First-principles data

Compound; Symmetry; Case; Theory; Remark; Result; lab value
ordered CuAlTe1.5S0.5; No. 5; fluorine replacing tellurium, site 2a at 0 0.73 0, in the growth that favours it most; r2SCAN+rVV10 with HSE06 band edges; -; formation energy with Fermi level in mid gap 2.53 eV; -
Sc-Cr-Ru compound Sc6CrRu5; No. 65; -; DFT-r2SCAN; -; "elastic constant (C11) 209 GPa; elastic constant (C12) 112 GPa; elastic constant (C13) 83.6 GPa; elastic constant (C22) 211 GPa; elastic constant (C23) 84.4 GPa; elastic constant (C33) 235 GPa"; -
C6H4N2S2; No. 14; -; r2SCAN+rVV10; -; "hole mass (along a) 1.1 m_e; hole mass (along b) 12 m_e"; -
HgSnAs2 (mercury tin arsenide); No. 122; -; DFT-HSE06; -; volume 28 Å³ per atom; -
Y2SiO4(CO3); No. 2; (100) surface, top layer O, then 2 O; DFT-r2SCAN; -; outer atoms move out from slab middle (O) -0.21 Å; -
SrCaCoN2 (strontium calcium cobalt nitride); No. 12; -; DFT-r2SCAN; without LO-TO splitting; top optical phonon 664 cm⁻¹; -
InGa2N3; Imm2; -; DFT (LDA); -; volume 12 Å³ per atom; -
LiTlUBr6 (lithium thallium uranium bromide); No. 163; -; r2SCAN+U; -; "effective density of valence states at 300 K 2.4e+19 per cm³; distance to the next valence band of its spin 0.00 eV; distance to the valence top of the other spin 0.41 eV"; -
CsAl3Sb2Te2; No. 15; -; r2SCAN+rVV10; -; volume 34 Å³ per atom; -
TaW6Al; R-3m; -; DFT (LDA); -; volume 15 Å³ per atom; -
La-Ni-Au-Ga compound LaNiAuGa2; No. 129; -; DFT-r2SCAN; -; resistivity times mean free path along worst axis 33.0 ×10⁻¹⁶ Ω m²; -
Ba3Sc4O9 (barium scandium oxide); No. 166; scandium antisite on the barium site, site 6c at 0 0 0.42, in the growth that favours it most; r2SCAN with HSE06 band edges; -; formation energy with Fermi level in mid gap -0.01 eV; -
Mg-Ga-Al compound MgGa4Al4; No. 139; -; DFT-r2SCAN; metallic, and in good metals electrons carry most of the heat; "bulk over shear modulus 3.77; longitudinal sound speed 4.56 km/s; transverse sound speed 2.02 km/s; mean sound speed 2.28 km/s; Debye temperature 264 K; minimum lattice thermal conductivity 0.72 W/(m K)"; -
Ba2LaTaO6 (barium lanthanum tantalum oxide); No. 12; magnesium replacing lanthanum; r2SCAN with HSE06 band edges; -; "unpaired electrons (charge +1) 0.00; unpaired electrons (charge 0) 1; unpaired electrons (charge -1) 0.00"; -
Sc2S2Se; Immm; +1.5% shear strain between [001] and [100]; SCAN+rVV10; doubtful; hole mass (harmonic mean over directions) 0.350 m_e; -
AgF; P63/mmc; -; DFT-r2SCAN; -; "density 5.90 g/cm³; cohesive energy 2.94 eV/atom"; AgF (Fm-3m): density = 7.076 g/cm³ (293 K), cohesive energy = 571 kJ/mol (heats of formation)
GaAl4P5; I-4; +1% biaxial strain in the (110) plane; DFT-r2SCAN; -; "lowest optical phonon at the zone centre (negative if imaginary) 142.1 cm⁻¹; mean electronic relative permittivity 7.730; long-wavelength refractive index (mean over directions) 2.780"; -
rock-salt TiN; -; -; DFT-r2SCAN; -; "mean on site force constant (Ti) 197 N/m; mean on site force constant (N) 240 N/m"; -
tetragonal SrTiO3; -; aluminum replacing titanium next to a vacancy on the strontium sublattice; DFT-HSE06; "sensitive to the host's soft mode; the perfect host can distort, which the reference lacks; the host may rearrange around Al_Ti–v_Sr(0)"; transition level above valence band (0/-3) 0.75 eV; -
ordered SrMn2Si1.5Ge0.5; No. 38; at 4 GPa; BEEF-vdW; -; net moment 0.8 μB per atom; -
IrPdNi4Ge4Si2; No. 107; -; DFT-HSE06; -; density of states within about 0.4 eV of the Fermi level 0.334 states/eV per atom; -
Ca-La-In compound CaLa2In3; No. 164; -; DFT-r2SCAN; -; "shear modulus 23.2 GPa; Young's modulus 59.8 GPa; Poisson ratio 0.29; density 6.06 g/cm³; hydrostatic bulk modulus 46.8 GPa; universal anisotropy index 2.6"; -
Pr3HfAs2F7; No. 194; -; DFT-HSE06; 4f levels left out; calculated band gap 0.6 eV; -
Zr3Te4 (zirconium telluride); No. 176; -; r2SCAN+rVV10; -; "field gradient Vzz (Zr) 3.48 ×10²¹ V/m²; field gradient's asymmetry (Zr) 0.53; quadrupole coupling size (Zr) 14.8 MHz; highest NQR line (Zr) 4.23 MHz"; -
β-Ga1.5Al0.5O3/β-AlGaO3 interface, coherently strained to (−201)-oriented β-Ga2O3; -; -; a dielectric-dependent hybrid with spin–orbit coupling; this method failed a lab check: barrier for holes; hole barrier from the first layer into the second 0.153 eV; -
film of Hf on F-terminated diamond (111); -; -; r2SCAN with HSE06 band edges; this method failed its lab check; "electron barrier 0.73 eV; hole barrier 4.57 eV"; -
Na2Mn(SO4)2; No. 15; -; r2SCAN+U shifted to the HSE06 gap; -; "refractive index at long wavelengths 1.59; electronic permittivity 2.53; refractive index at 589 nm 1.60; birefringence at long wavelengths 0.010; birefringence at 589 nm 0.011; Abbe number 74"; -
Ca2Au6Si3 (calcium gold silicide); No. 189; -; DFT-r2SCAN; -; "plasma frequency 4.30 eV; rms Fermi velocity 5.91 ×10⁵ m/s; resistivity times mean free path 17.4 ×10⁻¹⁶ Ω m²; lowest plasma frequency 3.49 eV; highest plasma frequency 5.58 eV; resistivity times mean free path along best axis 10.8 ×10⁻¹⁶ Ω m²"; -
Y-Rh-Sn compound Y3Rh4Sn; No. 166; -; DFT-r2SCAN; -; "nearest neighbours (Y–Rh) 2.81 Å; nearest neighbours (Rh–Sn) 2.86 Å"; -
SrPtWO6; P312; -; DFT-r2SCAN; -; "mean phonon frequency (Sr) 125 cm-1; mean phonon frequency (Pt) 186 cm-1; mean phonon frequency (W) 172 cm-1; mean phonon frequency (O) 460 cm-1"; -
V-Cr-Pt compound VCrPt2; No. 65; -; r2SCAN with spin–orbit coupling; -; "orbital moments (spins along c, V) 0.015 μB; orbital moments (spins along c, Cr) 0.034 μB; orbital moments (spins along a, V) 0.011 μB; orbital moments (spins along a, Cr) 0.039 μB"; -
Y2Co6Al3B; P-6m2; -; MVS; -; density of states within about 0.4 eV of the Fermi level 0.866 states/eV per atom; -